First-principles data

[PET-OMat-S (machine-learned potential)] BaSrICl3 (space group No. 160): cell volume V (hexagonal axes) = 658.3 Å³, number of atoms in the cell = 18